DFT results

When In$_3$O$_2$F$_5$ (Pnma) is calculated with r²SCAN, the energy above hull (E$_{hull}$) is 9 meV atom⁻¹, the cohesion energy is 4.22 eV per atom and the D$_{calc}$ is 6.70 g/cc.
We ran r²SCAN on NbRhO$_4$ (I4$_1$md) and found that its energy above hull (E$_{hull}$) is 12 meV atom⁻¹, its cohesion energy is 5.94 eV per atom and its D$_{calc}$ is 6.41 g/cc.
We ran r2SCAN+rVV10 on BeSe$_2$O$_5$ (P$\bar{1}$) and found that its energy above hull (E$_{hull}$) is 0.0 meV atom⁻¹, its cohesion energy is 4.27 eV per atom and its D$_{calc}$ is 3.78 g/cc.
When C$_9$H$_8$BrIOSe (P2$_1$) is calculated with r2SCAN+rVV10, the energy above hull (E$_{hull}$) is 262 meV atom⁻¹, the cohesion energy is 4.61 eV per atom, the D$_{calc}$ is 2.54 g/cc and the E$_{form}$ (SOC) is -0.011 eV per atom.
When PtS2 (Pbca) is calculated with r2SCAN+rVV10, the energy above hull (E$_{hull}$) is 76 meV atom⁻¹, the cohesion energy is 4.46 eV per atom, the D$_{calc}$ is 7.19 g/cc and the E$_{form}$ (SOC) is -0.345 eV per atom. In experiments on PtS2 (CdI2 type, P-3m1), the density is 7.7 g/cm³ (single crystal, slightly Pt-deficient, hydrostatic weighing). In experiments on PtS2 (P-3m1), the cohesive energy is 4.25 eV per atom (heats of formation) and the formation enthalpy is -26.64 kcal/mol (298 K).
We ran r2SCAN+rVV10 on C$_{32}$H$_{24}$Cl$_2$Cu$_2$N$_4$O$_6$ (P$\bar{1}$) and found that its energy above hull (E$_{hull}$) is 198 meV atom⁻¹, its cohesion energy is 5.23 eV per atom and its D$_{calc}$ is 1.80 g/cc.
We ran r²SCAN on NbTl$_3$Br$_2$F$_6$ (P$\bar{3}$m1) and found that its energy above hull (E$_{hull}$) is 21 meV atom⁻¹, its cohesion energy is 4.09 eV per atom, its D$_{calc}$ is 5.97 g/cc and its E$_{form}$ (SOC) is -2.326 eV per atom.
We ran r2SCAN+rVV10 on C$_3$H$_5$N$_3$O$_4$S (P$\bar{1}$) and found that its energy above hull (E$_{hull}$) is 290 meV atom⁻¹, its cohesion energy is 4.43 eV per atom and its D$_{calc}$ is 1.89 g/cc.
When Sn$_9$TiO$_{20}$ (C2/m) is calculated with r²SCAN, the energy above hull (E$_{hull}$) is 11 meV atom⁻¹, the cohesion energy is 5.03 eV per atom, the D$_{calc}$ is 6.67 g/cc and the E$_{form}$ (SOC) is -1.996 eV per atom.
When double perovskite barium dysprosium niobate is calculated with r²SCAN (remark: 4f levels left out), the energy above hull (E$_{hull}$) is 0.0 meV atom⁻¹ and the D$_{calc}$ is 6.86 g/cc. Experiment gives Ba2DyNbO6 (Fm-3m) a density of 6.89 g/cm³.
When C6H13FO5 (P21) is calculated with r2SCAN+rVV10, the energy above hull (E$_{hull}$) is 197 meV atom⁻¹, the cohesion energy is 4.28 eV per atom and the D$_{calc}$ is 1.64 g/cc.
When C$_{11}$H$_{14}$N$_2$O$_5$ (P$\bar{1}$) is calculated with r2SCAN+rVV10, the energy above hull (E$_{hull}$) is 344 meV atom⁻¹, the cohesion energy is 4.65 eV per atom and the D$_{calc}$ is 1.52 g/cc.
When K2PdP2 (Cmcm) is calculated with r2SCAN+rVV10, the energy above hull (E$_{hull}$) is 0.0 meV atom⁻¹, the cohesion energy is 3.30 eV per atom and the D$_{calc}$ is 3.19 g/cc. As measured, it has a density of 3.142 g/cm³ (K2PdAs2 type, X-ray).
When CuLaO$_3$ (Pbcm) is calculated with r²SCAN, the energy above hull (E$_{hull}$) is 23 meV atom⁻¹, the cohesion energy is 5.51 eV per atom and the D$_{calc}$ is 5.99 g/cc.
We ran r2SCAN+U+rVV10 on TiMgRbBr$_6$ (C2/c) and found that its energy above hull (E$_{hull}$) is 33 meV atom⁻¹ and its D$_{calc}$ is 3.52 g/cc.
When calcium sulfite hemihydrate (Ca$_2$(SO$_3$)$_2$·H$_2$O) is calculated with r²SCAN, the energy above hull (E$_{hull}$) is 62 meV atom⁻¹, the cohesion energy is 4.69 eV per atom and the D$_{calc}$ is 2.54 g/cc.
We ran r2SCAN+rVV10 on IrNaCsCl$_6$ (P312) and found that its energy above hull (E$_{hull}$) is 86 meV atom⁻¹, its cohesion energy is 3.29 eV per atom, its D$_{calc}$ is 3.21 g/cc and its E$_{form}$ (SOC) is -1.387 eV per atom.
When LaCo$_2$CmO$_6$ (Pmc2$_1$) is calculated with r2SCAN+U, the energy above hull (E$_{hull}$) is 19 meV atom⁻¹, the D$_{calc}$ is 9.02 g/cc, the total magnetic moment is 0.00 μB per formula unit and the E$_{form}$ (SOC) is -2.469 eV per atom.
We ran r2SCAN+U on SrCr10O15 (Cmce) and found that its energy above hull (E$_{hull}$) is 65 meV atom⁻¹ and its D$_{calc}$ is 5.16 g/cc.
We ran r2SCAN+U+rVV10 on CoMn5O12 (C2/m) and found that its energy above hull (E$_{hull}$) is 97 meV atom⁻¹ and its D$_{calc}$ is 4.68 g/cc.
We ran r²SCAN on CeSbO$_4$Cl (C2/m) and found that its energy above hull (E$_{hull}$) is 87 meV atom⁻¹, its cohesion energy is 4.96 eV per atom, its D$_{calc}$ is 4.87 g/cc and its E$_{form}$ (SOC) is -2.220 eV per atom.
We ran r2SCAN+rVV10 on In$_2$Se$_3$ (diindium triselenide) (C2/m) and found that its energy above hull (E$_{hull}$) is 22 meV atom⁻¹, its cohesion energy is 3.33 eV per atom and its D$_{calc}$ is 5.95 g/cc. In the lab, In2Se3 (phase not stated) shows a cohesive energy of 3.05 eV per atom (heats of formation) and a density of 5.7 g/cm³.
When EuRb$_3$Si$_2$O$_7$ (P6$_3$/mmc) is calculated with r²SCAN, the energy above hull (E$_{hull}$) is 0.0 meV atom⁻¹, the cohesion energy is 5.35 eV per atom and the D$_{calc}$ is 4.42 g/cc.
When Zn$_3$LaP$_3$ (Pnma) is calculated with r²SCAN, the energy above hull (E$_{hull}$) is 0.0 meV atom⁻¹, the cohesion energy is 3.40 eV per atom and the D$_{calc}$ is 5.20 g/cc.